Calculated properties

1. LaPd₄In₂Ga (space group No. 166): r²SCAN closest Pd–Ga contact distance 2.55 angstrom, closest Pd–In contact distance 2.65 angstrom, closest La–Pd contact distance 3.21 angstrom
2. Pd₂AuAl (space group No. 129): r²SCAN density ρ 11.98 g/cc, formation energy with respect to competing phases 16 meV per atom, crystal binding energy relative to isolated atoms 4.42 eV atom⁻¹, density of states at the Fermi level 0.31 per eV per atom
3. Ga₄Al₄ON₇ (space group No. 160), pair arrangement: intermediate: GGA-PBEsol (remark: doubtful) pairwise interaction energy ΔE_int (positive = repulsive) 0.231 eV
4. Cs₅BrF₄ (space group No. 12): r²SCAN+rVV10 ΔHf -2.70 eV atom⁻¹
5. BaMn2AsP (space group I4mm): r²SCAN shifted to the HSE06 gap real part of the refractive index at 589 nm with the electric field perpendicular to c 3.64, refractive index at 589 nm for light polarized along c 3.98
6. La₅Y₃ (space group No. 47): r²SCAN stiffness coefficient c44 25.6 GPa, stiffness coefficient c55 25.6 GPa, stiffness coefficient c66 25.1 GPa
7. ZrNbAs (space group No. 139): r²SCAN zz component of the Zr electric-field-gradient tensor in its principal axis system -8.28 ×10²¹ V/m², (Vxx − Vyy)/Vzz at the Zr site 0.00, magnitude of e²qQ/h at the Zr site 35.2 MHz, highest NQR transition frequency for Zr 10.6 MHz, zz component of the Nb electric-field-gradient tensor in its principal axis system -8.41 ×10²¹ V/m², (Vxx − Vyy)/Vzz at the Nb site 0.01
8. Si-terminated W5Si3-structured Mo₅Si₃(110)/Ni(111) interface: r²SCAN+rVV10 interface spacing 1.29 angstrom
9. LiInWF₆ (space group No. 15): r²SCAN+U (remark: Some of its fitted couplings may be false, so none of these values can be relied on) magnetic Curie temperature 0.64 K, mean-field ordering temperature 0.92 K, Curie–Weiss θ 0.92 K, energy span of the magnon dispersion 0.38 meV, spin wave stiffness D 1.0 meV Å², exchange constant A 0.01 pJ/m
10. Ti₄Co₂In₅ (space group No. 10): r²SCAN stiffness coefficient c46 3.1 GPa
11. ErHfN₂ (space group No. 166): r²SCAN bulk modulus B0 233 GPa
12. CaCo₃SnGe (space group No. 187), at the lattice parameters of CaRh₃SnGe: r²SCAN (remark: doubtful) lowest zone-centre optic mode frequency (negative when imaginary) 75.39 cm^-1
13. MoAl₅ (space group No. 182): r²SCAN + SOC (remark: The undoped crystal's own electrons and holes change the coefficient by 10 μV/K or more up to 10²¹ per cm³ at 300 K, up to 10²¹ at 600 K and up to 10²¹ at 900 K, and the second set's often at heavier doping and lower temperature too. Those values, of which some even have their sign reversed, hang on the overlap, and on giving electrons and holes the same relaxation time. HSE06 gives these bands no gap) intrinsic S at 300 K 0 μV/K, intrinsic S at 600 K -1 μV/K, intrinsic S at 900 K -2 μV/K
14. AlCrO₂ (space group No. 166): HSE calculated minimum direct energy gap 0.56 eV, density ρ 4.41 g/cc, formation energy with respect to competing phases 92 meV per atom
15. C₄H₇BrINTe₂ (space group No. 9), pressurized to 6 GPa: r²SCAN+D4 reciprocal of the direction-averaged inverse hole effective mass 1.581 m_0
16. Cs₂TlCd₂Cl₇ (space group No. 139): r²SCAN+rVV10 ΔHf -1.73 eV atom⁻¹